Simulation summary

We ran ensemble Monte Carlo (on r²SCAN's valleys corrected by HSE06) on Cu2CdSiSe4 (space group P-42m) and found that its peak drift velocity v_p of electrons is 1.09 10⁷ cm/s, its field strength at which the electron drift velocity rises to 90% of its maximum is 29 kV/cm, its μ_e along the field (Monte Carlo) is 470 cm²/(V s) and its transient electron drift velocity averaged over the initial 50 nm at 100 kV/cm is 1.83 10⁷ cm/s. We ran r2SCAN on Np3NiTl2O12 (space group C2/m, #12) and found that its E_above_hull is 71 meV per atom, its E_coh per atom is 5.37 eV atom⁻¹, its theoretical density is 7.36 g/cc and its formation energy E_f calculated with spin–orbit coupling (SOC) is -2.295 eV atom⁻¹. We ran r2SCAN on AlPd6Y (space group P4/mmm, #123) and found that its DOS at the Fermi level is 0.60 per eV per atom. When BiLa3O (space group Pm-3m, #221) is calculated with r²SCAN+rVV10, the bare conduction-electron plasma energy E_p is 5.17 eV, the first (lowest) plasmon energy is 11.05 eV, the plasmonic quality factor −ε_1/ε_2 at 633 nm is 0.26, the solar absorptance of an opaque sample is 42 %, the light transmittance τ_v of a 10 nm layer is 49 % and the average imaginary part of the interband relative permittivity (800–2500 nm) is 23. We ran r2SCAN on CoYGe2 (space group Cmcm, #63) and found that its V_zz at the Y nucleus is 2.78 ×10²¹ V/m², its Y-site field-gradient asymmetry parameter is 0.32, its V_zz at the Co nucleus is 0.46 ×10²¹ V/m², its Co-site field-gradient asymmetry parameter is 0.13, its absolute value of the nuclear quadrupole coupling constant of cobalt is 4.71 MHz and its Co NQR frequency ν_NQR (highest line) is 1.01 MHz. When ilmenite-type SnCaO3 is calculated with r²SCAN shifted to the HSE06 gap, the long-wavelength refractive index is 1.85, the electronic dielectric constant is 3.42, the real part of the complex refractive index at 589 nm is 1.88, the Δn (long-wavelength limit) is 0.038, the birefringence at 589 nm is 0.041 and the Abbe number is 42. We ran the study of adsorption in HSE06 (starting from r²SCAN's structures) on Sn2Zr3N2 (0001) (space group R-3m, #166) and found that its E_ads(H) from HSE06 is 0.01 eV, its OH adsorption energy (HSE06) is 0.27 eV and its HSE06 adsorption energy of H relative to that of OH is -0.26 eV. When AlAgTe2 (space group I-42d, #122) (under 4 GPa) is calculated with r2SCAN (remark: without LO-TO splitting), the top zone-centre optical mode is 340 cm^-1. When C13H16ClCuN3O3 (space group P-1, #2) is calculated with r²SCAN+rVV10, the closest H–O contact distance is 0.97 angstrom, the closest N–H contact distance is 1.03 angstrom, the closest H–C contact distance is 1.08 angstrom, the closest C–O contact distance is 1.27 angstrom, the closest N–C contact distance is 1.34 angstrom and the closest N–Cu contact distance is 1.95 angstrom. We ran r²SCAN shifted to the HSE06 gap on Bi2PrO4Br (space group P4/mmm, #123) and found that its long-wavelength refractive index is 2.28, its electronic dielectric constant is 5.21, its real part of the complex refractive index at 589 nm is 2.39, its Δn (long-wavelength limit) is 0.132, its birefringence at 589 nm is 0.148 and its absorption threshold for vertical transitions at α = 1 μm⁻¹ is 3.02 eV. When Ca2Sn(001) covered by Au(111) is calculated with r²SCAN+rVV10, the minimum interfacial distance is 2.74 angstrom and the dipole-induced potential shift at the interface is 2.34 eV. When In6PtLa (space group P4/mmm, #123) is calculated with r2SCAN, the (ρλ)_max (worst transport axis) is 30.1 ×10⁻¹⁶ Ω m².